[r²SCAN] orthorhombic MgSc2In in Cmcm: energy of formation = -0.38 eV per atom
[r²SCAN+D4] CsCl-type ZrIr: energy of formation = -0.83 eV per atom